Calculated properties

[DFT-r2SCAN] MnTeO₃ (space group P2₁/c, no. 14) (remark: not the ground state): mean distance d_avg of the 7 nearest atoms from the Mn site = 2.456 angstrom